tetragonal CuCr2PaO8 (I-4m2, no. 119) / r²SCAN+U / distance between the nearest chromium and oxygen atoms: 1.66 Å / distance between the nearest protactinium and oxygen atoms: 2.12 Å / distance between the nearest copper and oxygen atoms: 2.23 Å
Ba5Sr2MgZn2 (P4/mbm) / DFT-r2SCAN / distance between the nearest barium and zinc atoms: 3.44 Å / distance between the nearest strontium and zinc atoms: 3.67 Å / distance between the nearest barium and magnesium atoms: 3.82 Å
monoclinic Y6Si2TeS3 (C2/m, no. 12) / DFT-r2SCAN / distance between the nearest yttrium and sulfur atoms: 2.75 Å / distance between the nearest yttrium and silicon atoms: 2.80 Å / distance between the nearest yttrium and tellurium atoms: 3.03 Å
Ni2HfSe3 (P21/m) / r²SCAN+rVV10 / distance between the nearest nickel and selenium atoms: 2.37 Å / distance between the nearest hafnium and selenium atoms: 2.56 Å
monoclinic La8RuRh2Pt (P2/m, no. 10) / DFT-r2SCAN / distance between the nearest lanthanum and ruthenium atoms: 2.80 Å / distance between the nearest lanthanum and rhodium atoms: 2.83 Å / distance between the nearest lanthanum and platinum atoms: 2.92 Å
orthorhombic PtSiS (Pca2_1, no. 29) / DFT-r2SCAN / distance between the nearest silicon and sulfur atoms: 2.21 Å / distance between the nearest platinum and silicon atoms: 2.37 Å
monoclinic Tl3Mn2ZrSe6 (C2/m, no. 12) / r²SCAN+rVV10 / distance between the nearest manganese and selenium atoms: 2.68 Å / distance between the nearest zirconium and selenium atoms: 2.70 Å / distance between the nearest thallium and selenium atoms: 3.20 Å
tetragonal Sc2ZrAs2 (P4/mbm, no. 127) / DFT-r2SCAN / distance between the nearest scandium and arsenic atoms: 2.74 Å / distance between the nearest zirconium and arsenic atoms: 2.76 Å
tetragonal Sr3Cu2O4F2 (I4/mmm, no. 139) / r²SCAN+U / distance between the nearest copper and oxygen atoms: 1.94 Å / distance between the nearest strontium and fluorine atoms: 2.47 Å / distance between the nearest strontium and oxygen atoms: 2.55 Å
SrTiF5 (P21/c) / r²SCAN+U / distance between the nearest titanium and fluorine atoms: 1.91 Å / distance between the nearest strontium and fluorine atoms: 2.44 Å
tetragonal ScRuIn5 (P4/mmm, no. 123) / DFT-r2SCAN / distance between the nearest ruthenium and indium atoms: 2.73 Å / smallest indium–indium separation d_min: 2.98 Å / distance between the nearest scandium and indium atoms: 3.16 Å
monoclinic Tl2PuBr2Cl4 (C2/m, no. 12) / r²SCAN+U / distance between the nearest plutonium and chlorine atoms: 2.60 Å / distance between the nearest plutonium and bromine atoms: 2.77 Å / distance between the nearest thallium and chlorine atoms: 3.26 Å